r2SCAN+U run on Pa₂FeNiO₈ (I-4) finished: conduction-band effective mass parallel to the ab plane = 14 m0, electron effective mass along c = 31 m0
r²SCAN run on In₃TlNa₄O₈ (R-3m) finished: conduction-band effective mass parallel to the ab plane = 0.28 m0, electron effective mass along c = 0.36 m0
r2SCAN+rVV10 run on C₂H₇N₇ (Pnma) finished: electron effective mass along c = 2.4 m0, effective mass of electrons along the crystallographic b axis = 4.0 m0, electron m* (∥ a) = 6.1 m0
r2SCAN+rVV10 run on ScLaNa₂Te₄ (P2/m) finished: effective mass of electrons along the crystallographic b axis = 0.50 m0, electron effective mass perpendicular to the bc plane = 0.66 m0, electron effective mass along c = 1.2 m0
r2SCAN+rVV10 run on RbCsSe (Pnma) finished: electron m* (∥ a) = 0.28 m0, electron effective mass along c = 0.28 m0, effective mass of electrons along the crystallographic b axis = 0.30 m0
r²SCAN run on InMgF₅ (C2/c) finished: effective electron mass at 3° to the c direction = 0.54 m0, effective mass of electrons along the crystallographic b axis = 0.61 m0, effective mass of electrons at an angle of 3° to the normal of the (100) plane = 0.63 m0
r2SCAN+rVV10 run on Pa₂BaS₆ (P-31m) finished: conduction-band effective mass parallel to the ab plane = 7.1 m0, electron effective mass along c = 11 m0
r²SCAN run on Cu₂TbGdO₄ (P-3m1) finished: conduction-band effective mass parallel to the ab plane = 0.85 m0, electron effective mass along c = 1.1 m0
r2SCAN+U run on Ba5Co5O14 (C2) finished: electron m* (∥ a) = 4.7 m0, effective mass of electrons along the crystallographic b axis = 8.7 m0
r2SCAN+rVV10 run on Bi6MnTe10 (R-3m) finished: conduction-band effective mass parallel to the ab plane = 0.17 m0, electron effective mass along c = 3.4 m0
r²SCAN run on scheelite scandium vanadate finished: conduction-band effective mass parallel to the ab plane = 2.8 m0, electron effective mass along c = 26 m0
r2SCAN+U run on FeGe₂O₄ (P4₁22) finished: conduction-band effective mass parallel to the ab plane = 0.69 m0, electron effective mass along c = 1.1 m0